1. CrTaN₂ (P6₃/mmc): DFT (r2SCAN) magnetic moment 0.00 μB/formula unit
2. Magnéli phase V₄O₇: HSE06+D3 (remark: in its own antiferromagnetic order) magnetic moment 0.00 μB/formula unit
3. Rb2CeInBr6 (P21/c): r2SCAN+U magnetic moment 1.0 μB/formula unit
4. Er₅Pt₃ (I4/mcm): DFT (r2SCAN) (remark: 4f moments left out) magnetic moment 1.41 μB/formula unit
5. Fe₃S₄ (Fd3̄m): DFT-PBE magnetic moment 1.94 μB/formula unit
6. FeSbS (Pmn21): DFT (r2SCAN) (remark: another spin order may be lower) magnetic moment 0.91 μB/formula unit
7. ilmenite-type CuVO₃ (R3̄): r2SCAN+rVV10 magnetic moment 0.00 μB/formula unit
8. TiW₂Cd (P4/nmm): DFT (r2SCAN) magnetic moment 0.00 μB/formula unit
9. MnTeMoO₆ (P2₁2₁2): rVV10 (remark: not the ground state) magnetic moment 5.00 μB/formula unit
10. Cu2CdGeTe4 (I-42m): HSEsol magnetic moment 0.00 μB/formula unit
11. α-CoI₂: r2SCAN+rVV10 (remark: not the ground state) magnetic moment 3.0 μB/formula unit
12. CsLiPuBr5 (C2/c): r2SCAN+rVV10 magnetic moment 5.00 μB/formula unit